Simulation summary

When NaSc(BH4)4 [Cmcm, orthorhombic] is calculated with DFT-r2SCAN (remark: has imaginary modes; without LO-TO splitting), the highest zone-center phonon frequency is 2593 cm⁻¹. When Im-3m Li(110) on Pm-3m Ti3InN(110) is calculated with r2SCAN+rVV10, the work of separation is 2.12 J/m², the shortest distance across is 2.00 Å and the contact potential is -0.500 eV. We ran r2SCAN+DMFT at 600 K with a fixed double counting on TaNiP [P-62m, hexagonal] (double counting: fixed, bands: r2scan, kelvin: 600) and found that its magnetic ions' share of the states at the poorer edge of the gap by DMFT, taken as 0 if there is no gap or a wide band sets it is 0.00 %. We ran DFT-r2SCAN on SrNiRuGe2 [I-4m2, tetragonal] (biaxially strained by +1.6% in the (100) plane) and found that its volume is 19.0 Å³ per atom. We ran r2SCAN+U on Ca2Mn2Si4O11(OH)4·2H2O [C2, monoclinic] and found that its nearest neighbours (H–O) is 0.97 Å, its nearest neighbours (Si–O) is 1.60 Å, its nearest neighbours (Mn–O) is 1.92 Å and its nearest neighbours (Ca–O) is 2.35 Å. When SmYCo [Immm, orthorhombic] (biaxially strained by -0.5% in the (100) plane) is calculated with DFT-PBEsol (remark: doubtful), the longest distance from Y to its first shell of neighbours is 2.754 Å and the strain normal to the (100) plane is 0.336 %. We ran r2SCAN+rVV10 on gallium(II) sulfide (GaS) [C2/m, monoclinic] (T = 600 K) and found that its lattice thermal conductivity within one 100 nm grain (a) is 1.3 W/(m K), its lattice thermal conductivity within one 100 nm grain (b) is 7.8 W/(m K) and its lattice thermal conductivity within one 100 nm grain (c) is 1.8 W/(m K). We ran r2SCAN+rVV10 on Cmcm CaTi2O4(001) on Fm-3m MgO(100) (remark: this method failed a lab check: work of separation) and found that its work of separation is 1.31 J/m². We ran DFT-r2SCAN on Rb2Au3Tl [Pmma, orthorhombic] and found that its mean interband ε2 from 800 to 2500 nm is 20. We ran DFT-r2SCAN on Sc4FePt3 [P4/mmm, tetragonal] and found that its absorption of a small sphere in water (400 to 700 nm) is 28 μm²/μm³ and its absorption of a small sphere in water (700 to 1350 nm) is 5.6 μm²/μm³. We ran DFT-r2SCAN on Ta5W4Ru [P4/mmm, tetragonal] and found that its lattice constant a is 3.206 Å, its lattice constant c is 16.14 Å, its density is 17.43 g/cm³ and its mean distance to the nearest neighbour is 2.778 Å. We ran PET-OMAD-S (machine-learned potential) on HgZnSe2 [P3m1] (remark: without LO-TO splitting) and found that its highest zone-center phonon frequency is 220 cm⁻¹. When SrNb4O11 [P6322, hexagonal] is calculated with DFT-r2SCAN, the electrons per atom (filled shells, Nb 4d) is 2.4, the band centre from the valence band top (filled shells, Nb 4d) is -3.63 eV, the electrons per atom (filled shells, O 2p) is 4.9 and the band centre from the valence band top (filled shells, O 2p) is -2.20 eV. We ran r2SCAN with HSE06's shift on 68.4SiO2-22.4B2O3-9.2P2O5 glass (mol%) (remark: a learned potential made the glass) and found that its calculated Tauc gap is 8.006 eV and its refractive index at 633 nm is 1.477. We ran DFT-HSE06 on AuSn2Sb3 [Cc, monoclinic] and found that its calculated band gap is 0.00 eV. When GdErCl6 [C2, monoclinic] is calculated with r2SCAN+rVV10 (remark: 4f levels left out), the energy above hull is 39 meV/atom, the density is 3.73 g/cm³ and the net moment without the 4f moments of Er is 7 μB per formula unit. We ran r2SCAN+U on gillespite-type BaCrSi4O10 and found that its Neel temperature is 0.74 K, its mean field temperature is 0.98 K, its Curie Weiss temperature is -1.2 K, its magnon bandwidth is 0.14 meV and its fastest magnon speed is 0.079 km/s. We ran DFT-r2SCAN on CrCoRh4Ga2 [P4/mmm, tetragonal] and found that its formation energy is -0.44 eV per atom. We ran DFT-r2SCAN on Ba2Pt2InSn3 [Cm, monoclinic] and found that its calculated band gap with spin-orbit coupling is 0.00 eV. We ran DFT-r2SCAN on Ba2PdTiO6 [Fm-3m] and found that its bulk over shear modulus is 1.68, its longitudinal sound speed is 6.70 km/s, its transverse sound speed is 3.86 km/s, its mean sound speed is 4.28 km/s, its Debye temperature is 545 K and its minimum lattice thermal conductivity is 1.5 W/(m K). We ran DFT-HSE06 on CH4LiO3P [P21/c, monoclinic] and found that its calculated layer band gap is 7.00 eV. When a Te-site vacancy (V_Te) in Sc2TeS2 [Immm, orthorhombic] is calculated with r2SCAN+rVV10 with HSE06 band edges (remark: further charges may be stable), the transition level above valence band (+2/+1) is 1.43 eV, the transition level below conduction band (+2/+1) is 0.10 eV, the transition level above valence band (+1/0) is 1.50 eV and the transition level below conduction band (+1/0) is 0.03 eV. When C15 NbCr2 [Fd-3m, cubic] (+2.4% uniaxial deformation along [110]) is calculated with DFT-PBEsol, the lowest optical phonon at the zone centre (negative if imaginary) is 186.9 cm⁻¹. We ran r2SCAN+rVV10 on HgIn4Te3 [Pmn21, orthorhombic] and found that its elastic constant (C44) is 7.6 GPa, its elastic constant (C55) is 7.1 GPa and its elastic constant (C66) is 7.0 GPa.